| crystal | space group | theory | spread of the WF selected for tuning [Å²] |
|---|---|---|---|
| Ga2BiP | I-42d | an optimally tuned hybrid (PBE-based) | 5.27 |